Calculated properties

Within r2SCAN meta-GGA, La2InSi2 [P4/mbm] is found to have an absolute value of the nuclear quadrupole coupling constant of indium of 182 MHz, a highest In NQR frequency of 30.3 MHz, a V_zz at the Si nucleus of -3.68 ×10²¹ V/m² and an asymmetry parameter of the electric field gradient at Si of 0.32.
ordered ZnSn0.5Si0.5As2 [I-4] was studied in r²SCAN+SOC (remark: The undoped crystal's own electrons and holes change the coefficient by 10 μV/K or more up to 10¹⁸ per cm³ at 900 K, and the second set's often at heavier doping and lower temperature too. Those values hang on the gap, and on giving electrons and holes the same relaxation time. r2SCAN usually makes a gap too narrow. HSE06 gives these bands a gap of 1.31 eV), where its a-axis Seebeck coefficient α_a (undoped, T = 600 K) equals -531 uV/K, its a-axis Seebeck coefficient α_a (undoped, T = 900 K) equals -322 uV/K, its Seebeck tensor component S_cc at 600 K without doping equals -432 uV/K and its Seebeck tensor component S_cc at 900 K without doping equals -228 uV/K.
Within HSE06+D3(BJ), alpha-N [Pa-3] ([110] axis strained by -3.6%, remaining dimensions unchanged) (remark: doubtful) is found to have a hole effective mass (harmonic mean over directions) of 7.895 mₑ.
Within HSE06 hybrid DFT, the (110) face of CaMgLa2 [P4mm] (t_film = 13.0 Å) is found to have a workfunction of 2.82 eV.
Ti3N2 [Pnma] was studied in r2SCAN meta-GGA, where its density equals 5.06 g/cc, its ΔE vs. competing phases equals 12 meV/atom, its cohesive energy equals 6.39 eV per atom and its electronic density of states at the Fermi level N(E_F) equals 0.41 per eV per atom.
BaNbV2O8 [C2/m] was studied in r²SCAN+U, where its transport spin polarisation equals 100 %.
Ba2MgIrO6 [Fm-3m] (calculated at 600 K) was studied in r2SCAN meta-GGA, where its lattice thermal conductivity κ_L equals 3.9 W/mK, its monoisotopic lattice thermal conductivity equals 3.9 W/mK, its lattice thermal conductivity at a grain size of 100 nm equals 3.0 W/mK, its lattice thermal diffusivity α_L equals 1.3 mm²/s, its isochoric heat capacity per unit volume equals 2.95 MJ/(m³ K) and its heat-capacity-weighted relative anharmonic linewidth (% of phonon frequency) equals 3.8.
Within r2SCAN meta-GGA, Ca8N4Se [F-43m] (remark: signs depend on the cell's orientation) is found to have an electro-optical coefficient r41 of 3.33 pm/V.
pyrite-type OsS2 [Pa-3] was studied in r²SCAN+SOC (remark: The undoped crystal's own electrons and holes change the coefficient by 10 μV/K or more up to 10²⁰ per cm³ at 300 K, up to 10²¹ at 600 K and up to 10²¹ at 900 K, and the second set's often at heavier doping and lower temperature too. Those values, of which some even have their sign reversed, hang on the gap, and on giving electrons and holes the same relaxation time. r2SCAN usually makes a gap too narrow. HSE06 gives these bands a gap of 0.67 eV), where its σ/τ at zero doping and T = 300 K equals 0.66 ×10¹⁸ per Ω m s, its σ/τ at zero doping and T = 600 K equals 3.2 ×10¹⁸ per Ω m s and its σ/τ at zero doping and T = 900 K equals 6.8 ×10¹⁸ per Ω m s.
The Mössbauer hyperfine parameters of 121Sb in BaNi2SnSb [P4/nmm] was studied in r2SCAN meta-GGA, where its isomer shift at Sb nuclei (InSb standard) equals 1.41 mm/s, its electric quadrupole interaction parameter eQV_zz for antimony equals -2.20 mm/s, its V_zz at the Sb nucleus equals 5.01 ×10²¹ V/m² and its asymmetry parameter of the electric field gradient at Sb equals 0.00.
Within HSE06, with r²SCAN's spin-orbit correction, HfGe2O6 [C2/c] is found to have a calculated energy gap of the photodiode's absorbing layer of 5.97 eV.
Ta3Mo13 [Amm2] was studied in r2SCAN meta-GGA, where its imaginary dielectric function ε_2 (interband only) at 3 eV equals 22 and its imaginary dielectric function ε_2 (interband only) at 5 eV equals 19.